{"compound": "Hf5MnZn4", "space_group": "P4/mmm", "method": "r²SCAN", "EFG tensor eigenvalue V_zz for Mn [×10²¹ V/m²]": 1.18, "(V_xx − V_yy)/V_zz at the Mn site": 0.00, "modulus of the manganese nuclear quadrupole coupling e²Qq/h [MHz]": 9.44, "highest pure quadrupole resonance frequency of manganese [MHz]": 2.83}
{"compound": "Mn2Pt9Ag", "space_group": "P4/mmm", "method": "r²SCAN", "EFG tensor eigenvalue V_zz for Mn [×10²¹ V/m²]": -0.34, "(V_xx − V_yy)/V_zz at the Mn site": 0.00, "modulus of the manganese nuclear quadrupole coupling e²Qq/h [MHz]": 2.72, "highest pure quadrupole resonance frequency of manganese [MHz]": 0.816, "EFG tensor eigenvalue V_zz for Ag [×10²¹ V/m²]": 1.18, "(V_xx − V_yy)/V_zz at the Ag site": 0.00}
{"compound": "Sc2InAl", "space_group": "Pmmm", "method": "r²SCAN", "EFG tensor eigenvalue V_zz for Sc [×10²¹ V/m²]": 0.69, "(V_xx − V_yy)/V_zz at the Sc site": 0.00, "modulus of the scandium nuclear quadrupole coupling e²Qq/h [MHz]": 3.67, "highest pure quadrupole resonance frequency of scandium [MHz]": 0.786, "EFG tensor eigenvalue V_zz for In [×10²¹ V/m²]": -12.5, "(V_xx − V_yy)/V_zz at the In site": 0.35}
{"compound": "La2RhPd", "space_group": "Amm2", "method": "r²SCAN", "EFG tensor eigenvalue V_zz for Rh [×10²¹ V/m²]": -2.18, "(V_xx − V_yy)/V_zz at the Rh site": 0.69, "EFG tensor eigenvalue V_zz for Pd [×10²¹ V/m²]": 6.81, "(V_xx − V_yy)/V_zz at the Pd site": 0.06, "modulus of the palladium nuclear quadrupole coupling e²Qq/h [MHz]": 109, "highest pure quadrupole resonance frequency of palladium [MHz]": 32.6}